Task: estimate the r2SCAN result for orthorhombic Sc₂Ga₅Al (Pbam).
Answer: CIE L* 87, colour parameter a* -3, b* (CIELAB color) -1 and CIELAB chroma C* 3

Q: What does r2SCAN give for orthorhombic Sr₂ZrO₄ (Pbam)?
A: The stiffness matrix element C11 is 218 GPa, the stiffness matrix element C12 is 91.1 GPa, the stiffness matrix element C13 is 57.6 GPa, the stiffness matrix element C22 is 162 GPa, the stiffness matrix element C23 is 79.3 GPa and the stiffness matrix element C33 is 249 GPa.

Task: estimate the r2SCAN+rVV10 result for a-Bi₂O₃-Ta₂O₅ (39 mol% Ta₂O₅, balance Bi₂O₃) (remark: a learned potential made the glass).
Answer: high-frequency relative permittivity (ε∞) 4.96 and zero-frequency dielectric constant 30.4

Task: estimate the LDA result for Sc3SeS2 (Immm) (remark: without LO-TO splitting).
Answer: ω_max(Γ) 350 1/cm

Q: What does rVV10 give for triclinic Ti₃PtS₄Se₂Te₂ (P1) (cell parameters taken from Sn₃PtS₄Se₂Te₂) (remark: doubtful: a control may not isolate what it is meant to, or may not be quite as described; without LO-TO splitting)?
A: The ω_max(Γ) is 376 1/cm.

Task: estimate the r2SCAN result for orthorhombic RePd₅ (Cmmm).
Answer: electronic DOS in a window of about ±0.2 eV centered on the Fermi energy 0.862 states/eV per atom

Q: What does HSE06 give for Ga5AlAs2Sb4 (C2) (on the lattice of Ga5AlP2Sb4)?
A: The computed band gap is 1.24 eV.

Task: estimate the r2SCAN result for RhGa on Ge(001).
Answer: specific interfacial energy 0.73 J/m²